First-principles data

- Ca2Pt4Zn3 (Cmce): r2SCAN nearest-neighbour bond length d(Pt–Zn) 2.54 Å, nearest-neighbour bond length d(Ca–Pt) 2.95 Å
- NpNaCsBr6 (P-31c): r2SCAN+U enthalpy of formation -1.8 eV atom⁻¹
- RuCrVNb (P4mm): r2SCAN ħω_p 4.14 eV, Fermi-surface rms average of vF 4.05 ×10⁵ m/s, bulk resistivity × electron mean free path 13.7 ×10⁻¹⁶ Ω m², lowest plasma frequency ωp 3.62 eV, highest plasma frequency ωp in any direction 4.37 eV, product of bulk resistivity and mean free path (ρ0λ) along the optimal axis 12.8 ×10⁻¹⁶ Ω m²
- Cr3CoCuTe6 (P312): r2SCAN anisotropy field μ0H_A (self-consistent r2SCAN) 10.4 T, κ (magnetic hardness, r2SCAN, self-consistent) 3.32, (BH)max upper limit (r2SCAN, self-consistent) 44 kJ/m³, r²SCAN-calculated μ_0M_s 0.47 T
- VAgK2S4 (Fddd): r2SCAN + SOC S (undoped, 900 K) 684 μV/K
- α-Al2O3 (R-3c), interstitial O: HSE06 (remark: the host may rearrange around O_i(+2); another spin is within 0.1 eV) magnetic moment (q = +2) 2 μ_B
- W2CuHoO8 (P2/c): r2SCAN (remark: 4f levels left out) energy above the hull (EAH) 16 meV/atom, mass density 8.31 g/cc, energy of formation including the spin-orbit interaction -2.455 eV atom⁻¹
- LaNaSe2 (R-3m): r2SCAN+rVV10 mean net atomic charge of Na from Bader analysis 0.86 e, mean net atomic charge of La from Bader analysis 1.84 e, mean net atomic charge of Se from Bader analysis -1.35 e